| formula | symmetry | functional | result |
|---|---|---|---|
| InSnTe | R-3m | r2SCAN+rVV10 | exfoliation energy 15.4 meV Å⁻²; IP of the freestanding monolayer 4.88 eV; isolated-layer net areal moment density m/A 0 μB per nm²; calculated smallest direct bandgap minus fundamental bandgap of an isolated layer 0.00 eV; calculated band gap shift of the free-standing single layer relative to the bulk 0.53 eV |
| Sc3MgO | Cm | DFT (r2SCAN) | imaginary part of the interband dielectric function at 3 eV 8.0; imaginary part of the interband dielectric function at 5 eV 6.0 |
| SrRu2BP | I4mm, no. 107 | DFT (r2SCAN) | Fermi-level DOS projected onto Sr 4d orbitals (per eV per Sr atom) 0.23; Fermi-level DOS projected onto Ru 4d orbitals (per eV per Ru atom) 0.27; Fermi-level DOS projected onto B 2p orbitals (per eV per B atom) 0.097; Fermi-level DOS projected onto P 3p orbitals (per eV per P atom) 0.12 |
| Nb2WS6 | C2/m, no. 12 | r2SCAN+rVV10 | abs. cross section per particle volume (small sphere in water, 400–700 nm) 17 μm²/μm³; abs. cross section per particle volume (small sphere in water, 700–1350 nm) 4.7 μm²/μm³ |